Q: What does r2SCAN with HSE06 band edges give for tantalum at an interstitial site in sinoite (disilicon dinitride oxide) (remark: further charges may be stable)?
A: The transition level (3+/4+) above Ev is 0.25 eV, the transition level (3+/4+) below Ec is 6.36 eV, the triple donor level (2+/3+) above Ev is 2.05 eV and the triple donor level (2+/3+) below Ec is 4.55 eV.

Q: What does HSE give for AuSi3C4As (space group P3m1)?
A: The computed band gap Eg is 0.61 eV.